DFT results

- magnesium chromium nitride Mg2CrN3 (space group C2/c): r²SCAN unit-cell volume 263.9 Å³, number of formula units Z 4
- CuPt-type AlInP2: PET-OMat-S (machine-learned potential) unit-cell volume (hexagonal axes) 282.0 Å³, number of formula units Z 3
- ordered Hf0.5Zr0.5Ni2 (space group F-43m): MACE-MPA-0 (machine-learned potential) unit-cell volume 334.4 Å³, number of atoms in the cell 24, volume per atom 13.94 Å³
- Sn2S3Se (space group Imm2): PBEsol unit-cell volume 572.8 Å³, number of formula units Z 4
- Sc-Cu-Au compound Sc2CuAu (space group P4/mmm): PET-MAD-S 1.6 (machine-learned potential) unit-cell volume (4 atoms) 73.62 Å³
- magnesium niobium sulfide Mg2Nb2S7 (space group C2/m): HISS+SOC unit-cell volume 542.5 Å³, number of atoms in the cell 22
- Ir-Co-Al compound IrCoAl2 (space group Fm-3m): r²SCAN unit-cell volume (Z = 4) 199.5 Å³
- Bi3PSe3 (space group P2_1/m): r²SCAN+rVV10 unit-cell volume (14 atoms) 407.5 Å³, volume per atom 29.11 Å³
- NbOCl3 (space group C2/c): r²SCAN+rVV10 unit-cell volume 982.0 Å³, number of formula units Z 8, volume per atom 24.55 Å³
- PbGeSi14 (space group P-42m): GFN1-xTB (tight binding) unit-cell volume (16 atoms) 370.0 Å³
- Mn-Co-Ni compound Mn2Co2Ni3 (space group Cmmm): r²SCAN (remark: not the ground state) unit-cell volume 162.8 Å³, number of formula units Z 2, volume per atom 11.63 Å³
- Al2MgSiO6 (space group R-3): PBEsol unit-cell volume (hexagonal axes) 269.2 Å³, number of atoms in the cell 30, volume per atom 8.973 Å³